First-principles data

r2SCAN+U predicts that RbFePaO4 (Imma) has a volume of 16.7 A^3/atom.
r²SCAN predicts that CaWSe₄ (I4₁/a) has a direction-averaged hole mass mh (harmonic mean) of 1.046 mₑ, a G_VRH of 8.68 GPa, a VRH Young's modulus of 23.93 GPa, an elastic stiffness constant C11 of 60.78 GPa, an elastic stiffness constant C12 of 30.24 GPa and an elastic stiffness constant C13 of 26.56 GPa.
PBEsol+D3 predicts that MgGa₂S₄ (P4̄2m) (remark: doubtful) has a direction-averaged hole mass mh (harmonic mean) of 1.000 mₑ.
r²SCAN gives Ni₅CuGa₆ (Cmmm) a (ρλ)_max (worst transport axis) of 9.95 ×10⁻¹⁶ Ω m².
GGA-PBEsol predicts that NiCu₃Ga₄Al₄ (P4̄3m) has a magnetic moment of 0.00 Bohr magnetons per atom.
r2SCAN+rVV10 gives amorphous Ti56Zr44 oxide (remark: a learned potential made the glass) a harmonic specific heat at 100 K of 0.198 J g⁻¹ K⁻¹, a harmonic specific heat at 150 K of 0.325 J g⁻¹ K⁻¹, a harmonic specific heat at 200 K of 0.426 J g⁻¹ K⁻¹, a harmonic specific heat at 250 K of 0.502 J g⁻¹ K⁻¹, a harmonic specific heat at 300 K of 0.558 J g⁻¹ K⁻¹ and a harmonic specific heat at 400 K of 0.628 J g⁻¹ K⁻¹.
HSE06+D3(BJ) predicts that AsP₃ (P1) has a theoretical band-gap energy of 0.00 eV.
SCAN gives Pb₃MgS₄ (P4/mmm) (+3% biaxial strain in the (001) plane, other dimensions held) a direction-averaged hole mass mh (harmonic mean) of 0.166 mₑ, an E(ε) − E(0) of 18.29 meV/atom and an average of the two in-plane principal stresses (tension taken as positive) of 3.717 GPa.